Simulation summary

When L10 FePd is calculated with r²SCAN, the theoretical maximum energy product (r2SCAN) is 444 kJ/m³ and the magnetisation μ_0M computed with the r²SCAN functional is 1.49 T.